Calculated properties

AgAsNa (P6<sub>3</sub>/mmc) by WC -> unit cell volume 114.9 Å³, number of atoms in the cell 6